Simulation summary

Calculations on TiVO3 in R3c with r2SCAN meta-GGA yield a Debye-averaged speed of sound of 4.78 km/s, a longitudinal sound velocity along the fastest direction of 8.69 km/s, a minimum acoustic velocity v_min over all propagation directions of 3.95 km/s, a polycrystalline specific acoustic impedance ρv_L of 39.7 MRayl and a minimum lattice thermal conductivity at room temperature (Cahill model) of 1.46 W/m-K. Calculations on Sn3VMo3SbO16 in P21/m with r2SCAN meta-GGA yield a Debye-averaged speed of sound of 2.06 km/s, a longitudinal sound velocity along the fastest direction of 3.98 km/s, a minimum acoustic velocity v_min over all propagation directions of 1.57 km/s, a polycrystalline specific acoustic impedance ρv_L of 13.2 MRayl and a minimum lattice thermal conductivity at room temperature (Cahill model) of 0.55 W/m-K.